First-principles data

sodium erbium oxide (NaErO₂) in I4₁/amd was studied in SevenNet-l3i5 (machine-learned potential), where its volume of the unit cell (16 atoms) equals 216.2 Å³.
Within PBE+D3(BJ), Sn4S5Se3 in Pm is found to have a volume of the unit cell of 284.3 Å³, a number of atoms in the cell of 12 and a volume per atom of 23.70 Å³.
HfGeSi₄N₈ in Pm was studied in GGA-PBEsol, where its volume of the unit cell equals 164.6 Å³, its number of formula units Z equals 1 and its volume per atom equals 11.75 Å³.
Hg₄SSeTe₂ in P4̄2m was studied in PBEsol+D3, where its volume of the unit cell equals 237.8 Å³, its number of formula units Z equals 1 and its volume per atom equals 29.72 Å³.
Within PET-OMAD-S (machine-learned potential), KH₂PO₃Se in Cm is found to have a volume of the unit cell (16 atoms) of 236.8 Å³.
InGa3S4 in P3m1 was studied in DFT-LDA, where its volume of the unit cell (8 atoms) equals 174.3 Å³.
Within GGA-PBEsol, silver copper gold iodide (AgCuAuI₄) in I4̄ is found to have a volume of the unit cell (14 atoms) of 442.3 Å³.
Within HSE, the Sr-Ag-Mg compound Sr₂AgMg in Amm2 is found to have a volume of the unit cell (8 atoms) of 290.6 Å³.